First-principles data

The (01-18) surface of CdInPSe (R3m) (ending in CdInPSe over CdInPSe, from the bulk band edges) was studied in r2SCAN+rVV10, where its surface electron affinity (EA) equals 4.7 eV. monoclinic Ba₄CuRe₂O₁₂ (No. 12) was studied in r2SCAN+U, where its Curie–Weiss temperature equals 2.0 K. Tin-119 Mössbauer spectra of hexagonal MgRhSn (No. 189) was studied in r2SCAN, where its Sn isomer shift δ (vs. CaSnO₃ or SnO₂) equals 1.78 mm/s, its quadrupole splitting ΔE_Q of Sn equals -1.12 mm/s, its electric field gradient V_zz at Sn equals 13.1 ×10²¹ V/m² and its tin electric field gradient (EFG) asymmetry parameter equals 0.40. Within PBEsol, monoclinic IrSnTe (No. 14) (at the lattice parameters of IrSnSe) is found to have a lowest optical phonon frequency at Γ (imaginary shown as negative) of 67.89 cm-1. monoclinic SeS (No. 5) was studied in r2SCAN+rVV10 (remark: without LO-TO splitting), where its highest-frequency Γ mode without LO–TO splitting equals 419 cm-1. The (010) facet of orthorhombic K₂PdAs₂ (No. 63) (outermost layer K, subsurface 2 As) was studied in r2SCAN+rVV10, where its γ_surf equals 0.3 J/m2. monoclinic FePdTeO₆ (No. 5) was studied in r2SCAN+U, where its average net Bader charge per Fe atom equals 1.62 e, its average net Bader charge per Pd atom equals 1.51 e, its average net Bader charge per Te atom equals 3.37 e and its average net Bader charge per O atom equals -1.08 e. Within r2SCAN, a ScGe/Si (111) Schottky contact is found to have an interface energy E_int of 0.642 J/m2. Tin-119 Mössbauer spectra of orthorhombic Mg₆Ga₅Sn (No. 65) was studied in r2SCAN, where its Sn isomer shift δ (vs. CaSnO₃ or SnO₂) equals 2.24 mm/s, its quadrupole splitting ΔE_Q of Sn equals 0.68 mm/s, its electric field gradient V_zz at Sn equals -8.12 ×10²¹ V/m² and its tin electric field gradient (EFG) asymmetry parameter equals 0.28. The (001) facet of orthorhombic Ag₅Au₃ (No. 65) was studied in r2SCAN, where its γ_surf equals 1.0 J/m2. tetragonal Hf₃MnCo₂ (No. 123) was studied in r2SCAN, where its bare conduction-electron plasma energy E_p equals 4.02 eV, its minimum unscreened plasma energy over polarizations equals 3.90 eV, its ħω of the lowest plasmon equals 18.73 eV, its solar absorptance α_s (opaque) equals 49 %, its visible transmittance T_vis at a film thickness of 10 nm equals 23 % and its hyperbolic window width equals 0.00 eV. Within PBEsol, VMo (Imma) is found to have a bulk modulus B_0 of 240 GPa. C16H22N2 (P-1) was studied in r2SCAN+rVV10, where its heat of formation equals -0.1 eV/atom. tetragonal TiCoCu (No. 107) (at 7.5 GPa) was studied in PBEsol, where its near-Fermi-level density of states (DOS, window half-width ≈ 0.2 eV) equals 0.750 states/eV per atom, its Fermi-surface average of v_F equals 2.122 10⁵ m/s, its spin polarisation near the Fermi level equals -4.06 % and its highest spin moment of any atom equals 0.330 Bohr magnetons. Within r2SCAN, rhombohedral Sr₃RuO₆ (No. 148) is found to have a theoretical density of 4.85 g/cc, an energy relative to the most stable decomposition products of 49 meV atom⁻¹, an atomization energy per atom of 5.18 eV/atom and a N(E_F) of 0.57 per eV per atom. Pm-3m CoAl(110) on Fm-3m LaS(100) was studied in r2SCAN+rVV10, where its work of separation equals 2.15 J/m2, its minimum interfacial distance equals 2.69 angstrom and its contact potential difference Φ(CoAl) − Φ(LaS) equals 2.95 eV.